Calculated properties

DFT (LDA) predicts that Mg6AgSn [#123] has a volume of the conventional unit cell (Z = 1) of 165.7 Å³.
DFT-r2SCAN predicts that SrPd4Ag8 [#139] has a volume of the conventional unit cell of 476.8 Å³ and a number of formula units Z of 2.
DFT-HSE06 predicts that BaIrRhB2 [#22] has a volume of the conventional unit cell of 350.4 Å³, a number of formula units Z of 4 and a volume per atom of 17.52 Å³.
DFT-r2SCAN predicts that CdCm6Si2S14 [P3] has a volume of the conventional unit cell of 505.8 Å³ and a number of atoms in the cell of 23.
DFT-r2SCAN gives Ba2CuTaTe5 [#2] a volume of the conventional unit cell (Z = 8) of 2503 Å³ and a volume per atom of 34.77 Å³.
DFT-PBEsol gives GeSi5C6 [P-4m2] a volume of the conventional unit cell of 127.2 Å³ and a number of formula units Z of 1.
BEEF-vdW gives YHfPt4Si2 [#187] a volume of the conventional unit cell (8 atoms) of 140.9 Å³.
SCAN gives cubic perovskite LiSrH3 a volume of the conventional unit cell (Z = 1) of 54.43 Å³.
SevenNet-l3i5 (machine-learned potential) predicts that NbMoSi4 [C2/m] has a volume of the conventional unit cell of 170.8 Å³, a number of formula units Z of 2 and a volume per atom of 14.23 Å³.
DFT-r2SCAN gives Ta4CO2N [#123] a volume of the conventional unit cell (16 atoms) of 184.8 Å³.
r²SCAN+rVV10 gives BaAg2Pa2S7 [#139] a volume of the conventional unit cell of 574.1 Å³ and a number of atoms in the cell of 24.
DFT-r2SCAN predicts that LiCuIn2Se4 [#82] has a volume of the conventional unit cell of 405.4 Å³, a number of formula units Z of 2 and a volume per atom of 25.34 Å³.